First-principles data

With r2SCAN, we obtain for hexagonal Ca₂CuAuAs₂ (space group P-6m2) a volume of the conventional unit cell of 127.5 Å³, a number of formula units Z of 1 and a volume per atom of 21.25 Å³. With HSE06, we obtain for orthorhombic BaCaMg₄Bi₄ (space group Cmme) a volume of the conventional unit cell of 1241 Å³ and a number of formula units Z of 4.